DFT results

At the r²SCAN level, Ta5Rh4Pt (space group P4/mmm) shows a unit cell volume of 157.2 Å³ and a number of formula units Z of 1.
At the r²SCAN+U level, Pd2TiO6 (space group P42/mnm) shows a unit cell volume (Z = 2) of 190.4 Å³ and a volume per atom of 10.58 Å³.
At the r²SCAN level, Cu2ZrS3 (space group C2/m) shows a unit cell volume (24 atoms) of 451.9 Å³.
At the r²SCAN+D3(BJ) level, MgAg2SiS4 (space group I-42m) shows a unit cell volume (16 atoms) of 341.0 Å³.
At the r²SCAN level, Al6PAs4Sb (space group Pmm2) shows a unit cell volume (12 atoms) of 281.5 Å³ and a volume per atom of 23.46 Å³.
According to GGA-PBEsol, InGa2Al (space group R-3m) has a unit cell volume (hexagonal axes) of 234.0 Å³, a number of formula units Z of 3 and a volume per atom of 19.50 Å³.
At the PET-OMAD-S (machine-learned potential) level, InGaAs2 (space group P3m1) shows a unit cell volume of 102.0 Å³, a number of atoms in the cell of 4 and a volume per atom of 25.50 Å³.
According to GGA-PBE, MgIn2SnO6 (space group P-6m2) has a unit cell volume (Z = 1) of 131.3 Å³.
According to GGA-PBEsol, Rb2Cu2SSe (space group Amm2) has a unit cell volume of 368.2 Å³, a number of formula units Z of 2 and a volume per atom of 30.69 Å³.
According to r²SCAN+D3(BJ), InSb3SeTe5 (space group R3m) has a unit cell volume (hexagonal axes, 30 atoms) of 941.7 Å³.
At the CHGNet 0.3.0 (machine-learned potential) level, LaAg2 (space group P6/mmm) shows a unit cell volume (Z = 1) of 75.87 Å³ and a volume per atom of 25.29 Å³.
At the PET-OMat-S (machine-learned potential) level, TlCu2InCl6 (space group R-3) shows a unit cell volume (hexagonal axes, 30 atoms) of 861.6 Å³.
At the PET-MAD-S 1.6 (machine-learned potential) level, Hf3TaCN3 (space group Immm) shows a unit cell volume (Z = 2) of 184.9 Å³.
According to GGA-PBEsol, NiPt2Zn (space group P4/mmm) has a unit cell volume (Z = 1) of 53.18 Å³.
According to r²SCAN, Sr2RhIrO6 (space group C2/m) has a unit cell volume of 245.2 Å³ and a number of atoms in the cell of 20.
At the r²SCAN level, ordered In0.75Al0.25N (space group Pm) shows a unit cell volume (8 atoms) of 113.5 Å³.
At the PET-OMat-S (machine-learned potential) level, Sr2Mn2SiGe (space group Pmm2) shows a unit cell volume of 152.3 Å³, a number of atoms in the cell of 6 and a volume per atom of 25.38 Å³.
At the vdW-DF-cx level, MgSnO2 (space group P4mm) shows a unit cell volume of 69.32 Å³ and a number of formula units Z of 1.
At the r²SCAN+rVV10 level, TbBr (terbium monobromide) (space group R-3m) shows a unit cell volume (hexagonal axes) of 362.6 Å³ and a number of formula units Z of 6.
At the r²SCAN level, Rb2CaH4 (space group I4/mmm) shows a unit cell volume of 297.2 Å³ and a number of atoms in the cell of 14.
According to PET-OMat-S (machine-learned potential), hexagonal close-packed ruthenium has a unit cell volume (2 atoms) of 27.54 Å³.
At the PET-MAD-S 1.6 (machine-learned potential) level, BaSrAgBi (space group F-43m) shows a unit cell volume (Z = 4) of 566.9 Å³ and a volume per atom of 35.43 Å³.
At the HSE12s level, CdZnSe2 (space group Pmc21) shows a unit cell volume of 207.4 Å³, a number of formula units Z of 2 and a volume per atom of 25.93 Å³.
According to r²SCAN, Th2V3Tc (space group R-3m) has a unit cell volume (hexagonal axes, 18 atoms) of 349.2 Å³.